Formula  Space group  Method  Result
Al8Fe4La  I4/mmm, tetragonal  PBEsol+DMFT  Sommerfeld coefficient γ 128.86 mJ/(mol K²)
RuBi4  P4/nbm  r2SCAN+rVV10  hull distance 77 meV atom⁻¹; E_coh per atom 3.30 eV per atom; total DOS at the Fermi energy 0.52 per eV per atom; γ_bare 6.10 mJ/(mol K²); theoretical density 11.73 g cm⁻³; formation energy with SOC 0.126 eV per atom
Pu2DyBa3O9  P-3m1, trigonal  DFT-r2SCAN  hull distance 23 meV atom⁻¹; total DOS at the Fermi energy 0.74 per eV per atom; γ_bare 26.4 mJ/(mol K²); theoretical density 8.04 g cm⁻³; net non-4f magnetic moment 0.00 μB per formula unit
Zn4Ag5Cu2  C2/m, monoclinic  DFT-r2SCAN  hull distance 66 meV atom⁻¹; E_coh per atom 2.55 eV per atom; total DOS at the Fermi energy 0.26 per eV per atom; γ_bare 6.8 mJ/(mol K²); theoretical density 9.34 g cm⁻³